DFT results

[r2SCAN] Fe2TaTi in P4/mmm: ħω_p (intraband, unscreened) = 5.02 eV, energy of the lowest plasmon mode = 16.94 eV, solar absorptance at zero transmittance = 44 %, daylight transmission at 10 nm thickness = 19 %, spectral extent of optical hyperbolicity = 0.00 eV, mean imaginary part of the interband dielectric function from 800 to 2500 nm = 22
[QSGW] Cd2Sb2O7 in Fd-3m: minimum direct band gap (QSGW) = 3.90 eV
[r2SCAN] La3Rh2Ir7 in R-3m: partial DOS of La 5d states at EF per eV and La atom = 0.30, partial DOS of La 4f states at EF per eV and La atom = 0.064, partial DOS of Rh 4d states at EF per eV and Rh atom = 1.00, partial DOS of Ir 5d states at EF per eV and Ir atom = 0.92
[r²SCAN+rVV10] Au2F8Mg (001) surface in C2/m, outermost layer AuF4, subsurface Mg, from the bulk band edges: valence band maximum below the vacuum level = 8.27 eV
[r2SCAN] Ba5O15Sr2Ta3 in I4: net spin magnetic moment including spin–orbit interaction = 0.99 μB per formula unit
[r2SCAN] GaNiRh2Sc4 in R-3m: abs. cross section per particle volume (small sphere in water, 400–700 nm) = 20 μm²/μm³, abs. cross section per particle volume (small sphere in water, 700–1350 nm) = 8.1 μm²/μm³
[r²SCAN+rVV10] fcc Pt(100)/tetragonal Nb4N5(001) interface: interfacial work of separation = 2.88 J m-2, shortest interatomic distance across the interface = 2.05 Å, ΔΦ (Pt relative to Nb4N5) = 2.75 eV
[PBEsol] CrFe2Ni9 in P4/mmm: electronic density of states near the Fermi level (within about 0.4 eV) = 1.040 states/eV per atom, electron spin polarization in an energy window around EF = -12.42 %, maximum site-projected spin moment = 2.894 Bohr magnetons, magnetocrystalline anisotropy K per atom (K > 0 for an easy axis) = 0.023 meV atom⁻¹, MAE per unit volume (positive for easy-axis anisotropy) = 0.347 MJ/m³, orbital moment of the most magnetic element = 0.056 Bohr magnetons
[r2SCAN] In3Ir in P4_2/mnm: dNN(Ir–In) = 2.65 Å
[r²SCAN+rVV10] Rb4Pu3ZrS8 in R-3m: electric field gradient Vzz at Zr = -0.16 ×10²¹ V/m², asymmetry parameter of the electric field gradient at Zr = 0.00, Zr quadrupolar coupling constant CQ (absolute value) = 0.690 MHz, highest ν_NQR(Zr) = 0.207 MHz
[r2SCAN] TiNbVAl in F-43m: partial DOS of Ti 3d states at EF per eV and Ti atom = 0.62, partial DOS of Nb 4d states at EF per eV and Nb atom = 0.22, partial DOS of V 3d states at EF per eV and V atom = 0.21, partial DOS of Al 3p states at EF per eV and Al atom = 0.13
[r2SCAN] a-SiO2/largely crystalline HfO2 with a layer of (Lu,Pm)Ox, Lu:Pm = 50:50 (remark: a learned potential made the glass): ΔVt = -0.480 V, thickness added by the inserted layer = 2.574 Å, ΔE per cation vs. crystalline oxide = -0.069 eV
[r2SCAN] Ag3Ga2 in Pnma: 450 nm reflectance = 79 %, 550 nm reflectance = 78 %, 633 nm reflectance = 82 %, 650 nm reflectance = 82 %
[r2SCAN] C12La21Mn8Sb7 in Fm-3m, 121Sb Mössbauer spectrum: average isomer shift relative to InSb = 1.36 mm/s
[PET-MAD-S 1.6 (machine-learned potential)] ordered Sn0.1Ge0.3Si0.6 in Imm2: lowest ω_opt(Γ) (< 0 if imaginary) = 59.06 cm⁻¹
[r²SCAN+rVV10] Bi6CaLa in P4/mmm: Bi–Bi nearest-neighbor distance = 3.49 Å, dNN(Ca–Bi) = 3.49 Å, dNN(La–Bi) = 3.49 Å